Computed values

With r2SCAN meta-GGA, we obtain for Ba1 Ca2 La1 Pt1 (space group P4/mmm) a CIELAB lightness L* of 78, a CIELAB a* of -3, a CIELAB b* of 5 and a C* value in CIELAB color space of 6.

With r2SCAN meta-GGA, we obtain for ScHf3N (space group Pmn21) a CIELAB lightness L* of 75, a CIELAB a* of 0.00, a CIELAB b* of -1 and a C* value in CIELAB color space of 1.

With r2SCAN meta-GGA, we obtain for Ba1 Cu2 Zn3 (space group Cmcm) a CIELAB lightness L* of 83, a CIELAB a* of 1, a CIELAB b* of 10 and a C* value in CIELAB color space of 10.

Calculations on Ga1 Ir3 La4 (space group Pmm2) with r2SCAN meta-GGA yield a CIELAB lightness L* of 79, a CIELAB a* of 0.00, a CIELAB b* of 1 and a C* value in CIELAB color space of 1.

With r2SCAN meta-GGA, we obtain for Sc3Ga2Al4 (space group C2/m) a CIELAB lightness L* of 76, a CIELAB a* of 4, a CIELAB b* of 0.00 and a C* value in CIELAB color space of 4.

With r2SCAN meta-GGA, we obtain for Al3 La2 Ru1 (space group P63/mmc) a CIELAB lightness L* of 80, a CIELAB a* of 0.00, a CIELAB b* of 0.00 and a C* value in CIELAB color space of 1.

Calculations on La4Sb3N2 (space group C2/m) with r2SCAN+rVV10 yield a CIELAB lightness L* of 62, a CIELAB a* of 0.00, a CIELAB b* of -2 and a C* value in CIELAB color space of 2.

Calculations on Pd1 S2 Se2 (space group P-1) with r2SCAN meta-GGA yield a CIELAB lightness L* of 71, a CIELAB a* of 6, a CIELAB b* of 7 and a C* value in CIELAB color space of 9.